crystal	space group	method	result
CaLaPdAg	F-43m	DFT-r2SCAN	unscreened plasma frequency 4.58 eV; Fermi velocity v_F (rms) 5.52 ×10⁵ m/s; λ × ρ_0 13.2 ×10⁻¹⁶ Ω m²
Ca3Au3Sn2	Cmcm	DFT-r2SCAN	unscreened plasma frequency 3.39 eV; Fermi velocity v_F (rms) 4.52 ×10⁵ m/s; λ × ρ_0 20.7 ×10⁻¹⁶ Ω m²; lowest plasma frequency ω_p 2.47 eV; largest principal plasma frequency 4.33 eV; resistivity–mean free path product along the best axis 13.1 ×10⁻¹⁶ Ω m²
CaCuAuGa2	I-4m2	DFT-r2SCAN	unscreened plasma frequency 6.46 eV; Fermi velocity v_F (rms) 8.52 ×10⁵ m/s; λ × ρ_0 10.4 ×10⁻¹⁶ Ω m²; lowest plasma frequency ω_p 6.36 eV; largest principal plasma frequency 6.65 eV; resistivity–mean free path product along the best axis 10.1 ×10⁻¹⁶ Ω m²
Ni6SnSb	P4/mmm	DFT-r2SCAN	unscreened plasma frequency 3.08 eV; Fermi velocity v_F (rms) 3.25 ×10⁵ m/s; λ × ρ_0 17.8 ×10⁻¹⁶ Ω m²; lowest plasma frequency ω_p 2.83 eV; largest principal plasma frequency 3.20 eV; resistivity–mean free path product along the best axis 16.4 ×10⁻¹⁶ Ω m²
CoSn4	P3121	DFT-r2SCAN	unscreened plasma frequency 1.87 eV; Fermi velocity v_F (rms) 2.83 ×10⁵ m/s; λ × ρ_0 44.8 ×10⁻¹⁶ Ω m²; lowest plasma frequency ω_p 1.41 eV; largest principal plasma frequency 2.56 eV; resistivity–mean free path product along the best axis 25.9 ×10⁻¹⁶ Ω m²
Pt8Cu2Ga	C2/m	DFT-r2SCAN	unscreened plasma frequency 3.27 eV; Fermi velocity v_F (rms) 2.95 ×10⁵ m/s; λ × ρ_0 16.1 ×10⁻¹⁶ Ω m²; lowest plasma frequency ω_p 3.13 eV; largest principal plasma frequency 3.51 eV; resistivity–mean free path product along the best axis 14.6 ×10⁻¹⁶ Ω m²
Sc2HfSb3	I4/mmm	r2SCAN+rVV10	unscreened plasma frequency 3.98 eV; Fermi velocity v_F (rms) 6.83 ×10⁵ m/s; λ × ρ_0 21.8 ×10⁻¹⁶ Ω m²; lowest plasma frequency ω_p 3.89 eV; largest principal plasma frequency 4.15 eV; resistivity–mean free path product along the best axis 21.8 ×10⁻¹⁶ Ω m²
SrNiIn2	Cmcm	DFT-r2SCAN	unscreened plasma frequency 4.22 eV; Fermi velocity v_F (rms) 5.51 ×10⁵ m/s; λ × ρ_0 15.7 ×10⁻¹⁶ Ω m²; lowest plasma frequency ω_p 3.16 eV; largest principal plasma frequency 4.87 eV; resistivity–mean free path product along the best axis 11.9 ×10⁻¹⁶ Ω m²
Mg8Ni2Rh	C2/m	DFT-r2SCAN	unscreened plasma frequency 4.49 eV; Fermi velocity v_F (rms) 5.90 ×10⁵ m/s; λ × ρ_0 15.2 ×10⁻¹⁶ Ω m²; lowest plasma frequency ω_p 4.08 eV; largest principal plasma frequency 4.69 eV; resistivity–mean free path product along the best axis 13.9 ×10⁻¹⁶ Ω m²
La6PtSe5	C2/m	r2SCAN+rVV10	unscreened plasma frequency 1.66 eV; Fermi velocity v_F (rms) 2.67 ×10⁵ m/s; λ × ρ_0 51.0 ×10⁻¹⁶ Ω m²; lowest plasma frequency ω_p 1.54 eV; largest principal plasma frequency 1.78 eV; resistivity–mean free path product along the best axis 44.1 ×10⁻¹⁶ Ω m²
TmNiB4	Pbam	DFT-r2SCAN	unscreened plasma frequency 3.29 eV; Fermi velocity v_F (rms) 3.73 ×10⁵ m/s; λ × ρ_0 18.0 ×10⁻¹⁶ Ω m²; lowest plasma frequency ω_p 2.26 eV; largest principal plasma frequency 4.26 eV; resistivity–mean free path product along the best axis 11.2 ×10⁻¹⁶ Ω m²
Fe3Ni6Rh	P21/m	DFT-r2SCAN	unscreened plasma frequency 4.56 eV; Fermi velocity v_F (rms) 3.58 ×10⁵ m/s; λ × ρ_0 13.9 ×10⁻¹⁶ Ω m²; lowest plasma frequency ω_p 4.30 eV; largest principal plasma frequency 4.71 eV; resistivity–mean free path product along the best axis 11.3 ×10⁻¹⁶ Ω m²
Ta2Ni3Pt4	C2/m	DFT-r2SCAN	unscreened plasma frequency 3.33 eV; Fermi velocity v_F (rms) 3.22 ×10⁵ m/s; λ × ρ_0 15.0 ×10⁻¹⁶ Ω m²; lowest plasma frequency ω_p 2.72 eV; largest principal plasma frequency 3.63 eV; resistivity–mean free path product along the best axis 12.6 ×10⁻¹⁶ Ω m²
Ca3Hf2ZrP6	C2/m	DFT-r2SCAN	unscreened plasma frequency 2.00 eV; Fermi velocity v_F (rms) 5.55 ×10⁵ m/s; λ × ρ_0 69.7 ×10⁻¹⁶ Ω m²; lowest plasma frequency ω_p 1.74 eV; largest principal plasma frequency 2.14 eV; resistivity–mean free path product along the best axis 62.0 ×10⁻¹⁶ Ω m²
Nb2CrFe	Fm-3m	DFT-r2SCAN	unscreened plasma frequency 3.93 eV; Fermi velocity v_F (rms) 4.31 ×10⁵ m/s; λ × ρ_0 15.5 ×10⁻¹⁶ Ω m²
ZrV2Al4	I4/mmm	DFT-r2SCAN	unscreened plasma frequency 1.95 eV; Fermi velocity v_F (rms) 3.14 ×10⁵ m/s; λ × ρ_0 43.2 ×10⁻¹⁶ Ω m²; lowest plasma frequency ω_p 1.51 eV; largest principal plasma frequency 2.14 eV; resistivity–mean free path product along the best axis 35.4 ×10⁻¹⁶ Ω m²
RhAuGa4	Imma	DFT-r2SCAN	unscreened plasma frequency 6.22 eV; Fermi velocity v_F (rms) 8.58 ×10⁵ m/s; λ × ρ_0 11.4 ×10⁻¹⁶ Ω m²; lowest plasma frequency ω_p 5.81 eV; largest principal plasma frequency 6.47 eV; resistivity–mean free path product along the best axis 10.5 ×10⁻¹⁶ Ω m²
Ba3YIr2O9	P63/mmc	DFT-r2SCAN	unscreened plasma frequency 0.67 eV; Fermi velocity v_F (rms) 1.01 ×10⁵ m/s; λ × ρ_0 119 ×10⁻¹⁶ Ω m²; lowest plasma frequency ω_p 0.65 eV; largest principal plasma frequency 0.71 eV; resistivity–mean free path product along the best axis 114 ×10⁻¹⁶ Ω m²
Zr2Zn2GaAl	P-6m2	DFT-r2SCAN	unscreened plasma frequency 3.96 eV; Fermi velocity v_F (rms) 5.43 ×10⁵ m/s; λ × ρ_0 17.9 ×10⁻¹⁶ Ω m²; lowest plasma frequency ω_p 2.91 eV; largest principal plasma frequency 5.49 eV; resistivity–mean free path product along the best axis 10.3 ×10⁻¹⁶ Ω m²
Zr3Fe2	P4/mmm	DFT-r2SCAN	unscreened plasma frequency 3.19 eV; Fermi velocity v_F (rms) 2.95 ×10⁵ m/s; λ × ρ_0 16.1 ×10⁻¹⁶ Ω m²; lowest plasma frequency ω_p 1.32 eV; largest principal plasma frequency 3.79 eV; resistivity–mean free path product along the best axis 11.6 ×10⁻¹⁶ Ω m²
Y2InGe2	P4/mbm	DFT-r2SCAN	unscreened plasma frequency 3.69 eV; Fermi velocity v_F (rms) 5.25 ×10⁵ m/s; λ × ρ_0 19.8 ×10⁻¹⁶ Ω m²; lowest plasma frequency ω_p 3.52 eV; largest principal plasma frequency 4.01 eV; resistivity–mean free path product along the best axis 16.1 ×10⁻¹⁶ Ω m²
NbPdS2	P63/mmc	DFT-r2SCAN	unscreened plasma frequency 2.98 eV; Fermi velocity v_F (rms) 3.62 ×10⁵ m/s; λ × ρ_0 21.0 ×10⁻¹⁶ Ω m²; lowest plasma frequency ω_p 2.22 eV; largest principal plasma frequency 3.30 eV; resistivity–mean free path product along the best axis 17.1 ×10⁻¹⁶ Ω m²
Ba2Au3Sn4Ge	P-4m2	DFT-r2SCAN	unscreened plasma frequency 3.62 eV; Fermi velocity v_F (rms) 5.53 ×10⁵ m/s; λ × ρ_0 23.1 ×10⁻¹⁶ Ω m²; lowest plasma frequency ω_p 2.17 eV; largest principal plasma frequency 4.16 eV; resistivity–mean free path product along the best axis 18.2 ×10⁻¹⁶ Ω m²
Y3TiGa12	P4/mmm	DFT-r2SCAN	unscreened plasma frequency 5.23 eV; Fermi velocity v_F (rms) 7.22 ×10⁵ m/s; λ × ρ_0 14.4 ×10⁻¹⁶ Ω m²; lowest plasma frequency ω_p 4.76 eV; largest principal plasma frequency 5.45 eV; resistivity–mean free path product along the best axis 13.3 ×10⁻¹⁶ Ω m²
La2PdGa3	Fmmm	DFT-r2SCAN	unscreened plasma frequency 2.81 eV; Fermi velocity v_F (rms) 3.16 ×10⁵ m/s; λ × ρ_0 22.5 ×10⁻¹⁶ Ω m²; lowest plasma frequency ω_p 2.57 eV; largest principal plasma frequency 3.13 eV; resistivity–mean free path product along the best axis 18.9 ×10⁻¹⁶ Ω m²
LaIrPdGa2	P4/nmm	DFT-r2SCAN	unscreened plasma frequency 4.20 eV; Fermi velocity v_F (rms) 4.11 ×10⁵ m/s; λ × ρ_0 12.7 ×10⁻¹⁶ Ω m²; lowest plasma frequency ω_p 2.34 eV; largest principal plasma frequency 4.87 eV; resistivity–mean free path product along the best axis 9.52 ×10⁻¹⁶ Ω m²
La3Co	Pnma	DFT-r2SCAN	unscreened plasma frequency 2.00 eV; Fermi velocity v_F (rms) 2.21 ×10⁵ m/s; λ × ρ_0 28.7 ×10⁻¹⁶ Ω m²; lowest plasma frequency ω_p 1.62 eV; largest principal plasma frequency 2.17 eV; resistivity–mean free path product along the best axis 25.1 ×10⁻¹⁶ Ω m²
SrMnIrSi2	I-4m2	DFT-r2SCAN	unscreened plasma frequency 3.57 eV; Fermi velocity v_F (rms) 4.90 ×10⁵ m/s; λ × ρ_0 20.1 ×10⁻¹⁶ Ω m²; lowest plasma frequency ω_p 3.40 eV; largest principal plasma frequency 3.64 eV; resistivity–mean free path product along the best axis 18.0 ×10⁻¹⁶ Ω m²
Ti5NbIn6	Immm	DFT-r2SCAN	unscreened plasma frequency 2.62 eV; Fermi velocity v_F (rms) 3.13 ×10⁵ m/s; λ × ρ_0 24.7 ×10⁻¹⁶ Ω m²; lowest plasma frequency ω_p 1.61 eV; largest principal plasma frequency 3.32 eV; resistivity–mean free path product along the best axis 15.7 ×10⁻¹⁶ Ω m²
ReOBr4	I4/m	r2SCAN+rVV10	unscreened plasma frequency 0.73 eV; Fermi velocity v_F (rms) 1.28 ×10⁵ m/s; λ × ρ_0 129 ×10⁻¹⁶ Ω m²; lowest plasma frequency ω_p 0.73 eV; largest principal plasma frequency 0.74 eV; resistivity–mean free path product along the best axis 125 ×10⁻¹⁶ Ω m²
Sr2Cu3GaAl4	P-4m2	DFT-r2SCAN	unscreened plasma frequency 5.07 eV; Fermi velocity v_F (rms) 6.64 ×10⁵ m/s; λ × ρ_0 13.2 ×10⁻¹⁶ Ω m²; lowest plasma frequency ω_p 3.58 eV; largest principal plasma frequency 5.66 eV; resistivity–mean free path product along the best axis 10.5 ×10⁻¹⁶ Ω m²
Zr6Co2In	Immm	DFT-r2SCAN	unscreened plasma frequency 1.64 eV; Fermi velocity v_F (rms) 1.67 ×10⁵ m/s; λ × ρ_0 33.1 ×10⁻¹⁶ Ω m²; lowest plasma frequency ω_p 1.56 eV; largest principal plasma frequency 1.70 eV; resistivity–mean free path product along the best axis 31.3 ×10⁻¹⁶ Ω m²